First-principles data

r2SCAN+rVV10 with HSE06 band edges predicts that substitutional In on the Cd site (InCd) in HgCd<sub>2</sub>Te<sub>3</sub> (Cmc2<sub>1</sub>, No. 36) (in the growth that favours it most) has a ΔE<sub>f</sub>(q = +1) with the Fermi energy at the VBM of -0.52 eV, a ΔE<sub>f</sub>(q = 0) with the Fermi energy at the VBM of 0.54 eV and a ΔE<sub>f</sub>(q = -1) with the Fermi energy at the VBM of 2.10 eV.
r2SCAN+rVV10 predicts that Sn(101) on a Pt<sub>2</sub>B(0001) substrate has an interface separation energy of 2.60 J m⁻², a shortest interatomic distance across the interface of 2.75 Å and a ΔΦ (Sn relative to Pt<sub>2</sub>B) of -1.36 eV.
r²SCAN predicts that TlTbP<sub>2</sub>Se<sub>6</sub> (P2<sub>1</sub>, No. 4) has a refractive index for light polarized along the b axis of 2.728, a n for E ∥ (θ = 61° from z, φ = 180° from x) of 2.728 and a n for E ∥ (θ = 29° from z, φ = 0° from x) of 2.771.
GGA-PBEsol predicts that B<sub>2</sub>NP (R3m, No. 160) has a frequency of the lowest Γ-point optical mode (negative values denote imaginary frequencies) of 289.1 cm-1.
HSE06+SOC predicts that electrons in RbScO2 (R-3m) has a thermoelectric power (TEP) at 900 K with doping of 1e+18 per cubic centimetre of -676 uV/K, a thermoelectric power (TEP) at 900 K with doping of 1e+19 per cubic centimetre of -478 uV/K, a thermoelectric power (TEP) at 900 K with doping of 1e+20 per cubic centimetre of -283 uV/K and a thermoelectric power (TEP) at 900 K with doping of 1e+21 per cubic centimetre of -113 uV/K.
r²SCAN gives Ca<sub>3</sub>Ga<sub>2</sub>P<sub>4</sub> (Pnnm, No. 58) a formation enthalpy of -1.05 eV/atom.
r²SCAN predicts that layered perovskite distrontium iridium tetroxide has a ρ<sub>calc</sub> of 7.38 g/cm3, an energy above the convex hull of competing phases of 7 meV per atom, a cohesive energy E<sub>c</sub> of 5.35 eV/atom and a D(E<sub>F</sub>) of 0.33 per eV per atom.
r²SCAN predicts that LaRuBN (P4/nmm, No. 129) has a mean Bader effective charge Q<sub>B</sub> of La of 1.76 e, a mean Bader effective charge Q<sub>B</sub> of Ru of -0.31 e, a mean Bader effective charge Q<sub>B</sub> of B of 0.57 e and a mean Bader effective charge Q<sub>B</sub> of N of -2.02 e.
r²SCAN predicts that Ga2TeS (P4/mmm) has a volume per atom of 21.7 A^3/atom.
HSE gives Rb2NaAlP2 (Ibam) a computed band gap of 2.31 eV.
r²SCAN gives V3RuRh6 (P21/m) a nearest-neighbour bond length d(V–Rh) of 2.59 Å, a nearest-neighbour bond length d(V–Ru) of 2.62 Å and a distance between nearest rhodium atoms of 2.64 Å.
r²SCAN predicts that Rb<sub>3</sub>KCd<sub>2</sub>H<sub>8</sub> (P-3m1, No. 164) has a basal-plane hole effective mass of 4.8 m₀ and a hole effective mass along [001] of 0.95 m₀.